Computed values

DFT-r2SCAN run on LaScMgIn (#216) finished: electrons per atom (filled shells, In 5s) = 1.2, band centre from the Fermi level (filled shells, In 5s) = -5.59 eV, electrons per atom (filled shells, In 5p) = 2.6, band centre from the Fermi level (filled shells, In 5p) = -1.76 eV
DFT-r2SCAN run on La2Ir2In (#71) finished: electrons per atom (filled shells, La 5d) = 2.1, band centre from the Fermi level (filled shells, La 5d) = -2.55 eV, electrons per atom (filled shells, La 4f) = 0.2, band centre from the Fermi level (filled shells, La 4f) = -1.94 eV, electrons per atom (filled shells, Ir 5d) = 8.0, band centre from the Fermi level (filled shells, Ir 5d) = -2.45 eV
r2SCAN+rVV10 run on Cs2(N3)I (#127) finished: electrons per atom (filled shells, Cs 5p) = 6.0, band centre from the valence band top (filled shells, Cs 5p) = -7.13 eV, electrons per atom (filled shells, N 2p) = 3.3, band centre from the valence band top (filled shells, N 2p) = -3.77 eV, electrons per atom (filled shells, I 5p) = 5.7, band centre from the valence band top (filled shells, I 5p) = -0.70 eV
DFT-r2SCAN run on Mg4CuIn3 (#123) finished: electrons per atom (filled shells, Cu 3d) = 9.9, band centre from the Fermi level (filled shells, Cu 3d) = -3.26 eV, electrons per atom (filled shells, In 5s) = 1.4, band centre from the Fermi level (filled shells, In 5s) = -5.48 eV, electrons per atom (filled shells, In 5p) = 2.8, band centre from the Fermi level (filled shells, In 5p) = -3.07 eV